Calculated properties

compound  space group  method  remark  result
MnTe  Fm-3m  PBEsol  not the ground state  volume of the conventional unit cell (Z = 4) 175.9 Å³
AsF₆NaRb₂  No. 225  r2SCAN+D3(BJ)-ATM  -  unit cell volume 634.8 Å³; number of atoms in the cell 40; volume per atom 15.87 Å³
BaIrGeO6  P312  r2SCAN  -  unit cell volume (9 atoms) 131.9 Å³
rock salt scandium nitride  -  HSE06  -  volume of the unit cell 90.48 Å³; number of formula units Z 4
CoIr₂Zr  No. 12  HSE06  -  unit cell volume 115.4 Å³; number of formula units Z 2; volume per atom 14.42 Å³
AlCo₂Sc₂  No. 65  r2SCAN  -  unit cell volume (Z = 2) 165.5 Å³
AuPd₅Ta₄  No. 65  rev-vdW-DF2  -  conventional cell volume 323.9 Å³; number of formula units Z 2
Ca₂P₂Sr  No. 164  r2SCAN+rVV10  -  conventional cell volume (5 atoms) 141.3 Å³; volume per atom 28.27 Å³